Calculated properties

Ba2InO6Ru (space group Fm-3m) was studied in DFT-PBEsol (remark: not the ground state), where its magnetic moment equals 3.00 μB/formula unit.

Within DFT-r2SCAN, CeMg2Ag4 (space group I4/mmm) is found to have a magnetic moment of 0.00 μB/formula unit.

Within DFT-HSE06, Cd2O6TeZn (space group R3) is found to have a magnetic moment of 0.00 μB/formula unit.

Mg6PtHf5I36 (space group P321) was studied in HSEsol, where its magnetic moment equals 0.00 μB/formula unit.

K2O8V2Zr (space group P-3) was studied in DFT-r2SCAN, where its magnetic moment equals 0.00 μB/formula unit.

NaTlMnH6 (space group F-43m) was studied in DFT-HSE06 (remark: not the ground state), where its magnetic moment equals 3.00 μB/formula unit.

Within DFT-PBEsol, Hf3V3GeSi2 (space group P-62m) (remark: another spin order may be lower) is found to have a magnetic moment of 1.49 μB/formula unit.

Within DFT-PBEsol, F6FeLi (space group R-3) (remark: other calculations of this phase find no net moment) is found to have a magnetic moment of 3.00 μB/formula unit.

Lu2PdSi3 (space group C222_1) was studied in DFT-r2SCAN, where its magnetic moment equals 0.00 μB/formula unit.

AgCo (space group P-3m1) was studied in LAK (remark: another spin order may be lower), where its magnetic moment equals 1.94 μB/formula unit.

PaSc3 (space group P-6m2) was studied in DFT-r2SCAN, where its magnetic moment equals 1.18 μB/formula unit.

Within HSE12, CoHfRh2 (space group P4/mmm) is found to have a magnetic moment of 2.65 μB/formula unit.

Pt3CTe (space group P21/c) was studied in r2SCAN+rVV10, where its magnetic moment equals 0.00 μB/formula unit.

Cr6Si5 (space group Ibam) was studied in DFT-r2SCAN (remark: the magnetic order is undecided), where its magnetic moment equals 2.82 μB/formula unit.

CsTaMoO6 (space group Cc) was studied in DFT-r2SCAN, where its magnetic moment equals 0.00 μB/formula unit.

Be15Cu2Mg2 (space group R-3m) was studied in DFT-r2SCAN, where its magnetic moment equals 0.00 μB/formula unit.